First-principles data

InGaS3 (#9) by DFT (r2SCAN) → cell volume (Z = 4) 490.4 Å³
BaIr2Ge2 (P21/c) by r2SCAN+rVV10 → cell volume (Z = 4) 433.6 Å³
La3CuGeSe7 (#173) by HSE06+D3 → cell volume (Z = 2) 584.2 Å³
AuOCl (#148) by DFT (r2SCAN) → cell volume (hexagonal axes, Z = 18) 1049 Å³, volume per atom 19.42 Å³
CaB2C6 (#191) by DFT (r2SCAN) → cell volume (9 atoms) 103.3 Å³
CdHgTe2 (P-4m2) by DFT (LDA) → cell volume (4 atoms) 133.6 Å³
Mg2NiRu3Sb2 (P-4m2) by DFT (r2SCAN) → cell volume (8 atoms) 120.6 Å³
SmCo2Ge2 (#139) by DFT (r2SCAN) → cell volume 162.6 Å³, number of atoms in the cell 10
BiSbTe3 (#160) by DFT (LDA) → cell volume (hexagonal axes) 483.7 Å³, number of formula units Z 3
NiSiO3 (#15) by r2SCAN+U → cell volume 429.2 Å³, number of formula units Z 8
Ni2RhAl3 (P4/mmm) by PET-OMat-S (machine-learned potential) → cell volume (Z = 1) 75.36 Å³, volume per atom 12.56 Å³
Fe2ZrGa2 (#139) by PET-OMat-S (machine-learned potential) → cell volume (10 atoms) 154.2 Å³
ScNbCo2Sb2 (#160) by MACE-MPA-0 (machine-learned potential) → cell volume (hexagonal axes) 325.4 Å³, number of atoms in the cell 18, volume per atom 18.08 Å³
LaAuGe (#186) by DFT-PBEsol → cell volume 137.6 Å³, number of atoms in the cell 6
BiGeTe3 (#148) by DFT (r2SCAN) → cell volume (hexagonal axes) 1074 Å³, number of formula units Z 6
NaBiTi2O6 (#146) by r2SCANh → cell volume (hexagonal axes) 349.5 Å³, number of formula units Z 3